We ran PET-OMat-S (machine-learned potential) on a neutral As_Al center (site 1 of 2) in Ga6Al2P3As5 (Pm) (32-atom cell, from the pure elements) and found that its defect formation enthalpy ΔHf is 2.3 eV.